First-principles data

We ran DFT (r2SCAN) on Au4Cu2Ni (I4/mmm) and found that its reflectance (450 nm) is 58 %, its reflectance (550 nm) is 64 %, its reflectance (633 nm) is 62 % and its reflectance (650 nm) is 63 %.
We ran r2SCAN+U+rVV10 on Rb3TlMn2Br9 (P-3m1) and found that its net moment is 0.00 μB per atom.
We ran DFT (r2SCAN) on In3Au2Sr3 (Cmcm) and found that its unscreened plasma energy of free electrons is 2.99 eV, its least unscreened plasma energy over polarisations is 2.14 eV, its lowest plasmon is 10.20 eV, its plasmonic quality −ε1/ε2 at 633 nm is 0.33, its sunlight absorbed by an opaque piece is 41 % and its daylight through a 10 nm film is 33 %.
When Sr2BaAs (R3m) is calculated with r2SCAN+rVV10, the elastic constant (C11) is 35.2 GPa, the elastic constant (C12) is 12.6 GPa, the elastic constant (C13) is 6.5 GPa, the elastic constant (C33) is 22.2 GPa, the elastic constant (C44) is 5.2 GPa and the elastic constant (C14) is -1.5 GPa.
When SnHg4Se4Te (I-4m2) is calculated with r2SCAN+SOC (remark: doubtful: it includes the strain energy of another functional's geometry), the energy of formation is -0.22 eV per atom.
We ran DFT-PBEsol on ZnCdMg2S4 (Cm) and found that its volume is 22.2 Å³ per atom.
We ran DFT (r2SCAN) on amorphous Hf0.42Sc0.28Al0.22Zr0.08O1.23N0.35 (remark: a learned potential made the glass) and found that its static dielectric constant is 20.4.
We ran DFT (r2SCAN) on Pt2Sr2Ba (P4/mbm) and found that its absorption of a small sphere in water (400 to 700 nm) is 21 μm²/μm³ and its absorption of a small sphere in water (700 to 1350 nm) is 6.1 μm²/μm³.
We ran DFT (r2SCAN) on Pd6Ni2Cr (Fmmm) and found that its nearest neighbours (Ni–Pd) is 2.57 Å and its nearest neighbours (Cr–Pd) is 2.61 Å.
We ran HSE06 + SOC on holes in V3NbO10 (P-4m2) and found that its Seebeck coefficient at 300 K (doping 1e+18 per cm³) is 597 μV/K, its Seebeck coefficient at 300 K (doping 1e+19 per cm³) is 400 μV/K, its Seebeck coefficient at 300 K (doping 1e+20 per cm³) is 210 μV/K and its Seebeck coefficient at 300 K (doping 1e+21 per cm³) is 67 μV/K.
When Li3AlN2 (Ia-3) is measured, the formation enthalpy is -567.8 kJ/mol (cubic, 298 K, oxide melt solution calorimetry). We ran DFT (r2SCAN) on lithium aluminum nitride (Ia-3) and found that its energy of formation is -0.99 eV per atom.
When Ge_i in olivine-type Mg2GeS4 is calculated with r2SCAN with HSE06 band edges (remark: further charges may be stable), the transition level above valence band (+4/+2) is 0.57 eV, the transition level below conduction band (+4/+2) is 2.93 eV, the transition level above valence band (+2/0) is 2.17 eV and the transition level below conduction band (+2/0) is 1.32 eV.